Simulation summary

| Formula | Space group | lab value | Method | Bulk modulus K [GPa] |
|---|---|---|---|---|
| barium strontium hydride Ba2SrH6 | P-62m | - | DFT-r2SCAN | 35 |
| ScAsS | P3m1 | - | DFT-r2SCAN | 38 |
| magnesium cobalt copper boride MgCoCu2B | P4/mmm | - | DFT-PBEsol | 146 |
| C14 Laves phase ZrRe2 | - | - | DFT-r2SCAN | 267 |
| LaPdGeN | P4/nmm | - | DFT-r2SCAN | 128 |
| cesium manganese fluoride Cs2MnF4 | I4/mmm | - | MACE-MPA-0 (machine-learned potential) | 34 |
| magnesium copper arsenide MgCuAs | P6_3/mmc | - | DFT-PBEsol | 78 |
| intermetallic RuPdPt2 | P4/mmm | - | DFT-r2SCAN | 258 |
| Ba2GaSbS5 | Pnma | - | r2SCAN+rVV10 | 34 |
| Cu2InGaTe4 | I-42m | - | DFT (LDA) | 56 |
| intermetallic SrMg3 | R-3m | - | DFT-r2SCAN | 29 |
| Sc4SiPSe2 | P2/m | - | DFT-r2SCAN | 88 |
| vacancy-ordered double perovskite Cs2WCl6 | Fm-3m | - | DFT-r2SCAN | 12 |
| Rh3Bi2S2 | R-3m | - | DFT-r2SCAN | 105 |
| lithium titanium selenide LiTiSe2 | P-3m1 | - | DFT (LDA) | 66 |
| intermetallic UPt8 | I4/mmm | - | DFT-r2SCAN | 245 |
| K2SeS2 | Cmc2_1 | - | r2SCAN+rVV10 | 22 |
| cooperite (PtS) | - | - | DFT-r2SCAN | 145 |
| BN | F-43m | bulk modulus 382 GPa (zincblende, angle-dispersive XRD) | DFT-r2SCAN | 392 |
| barium praseodymium cobalt oxide Ba2Pr2Co4O11 | P2/m | - | r2SCAN+U | 143 |
| C14H9CuNO5 | P2_1 | - | r2SCAN+rVV10 | 21 |
| double perovskite Cs2AgAsCl6 | - | - | r2SCAN+rVV10 | 35 |
| MgCrSn4 | I4/mcm | - | DFT-r2SCAN | 52 |
| yttrium nickel antimonide Y2Ni2Sb | P4/mbm | - | DFT-r2SCAN | 92 |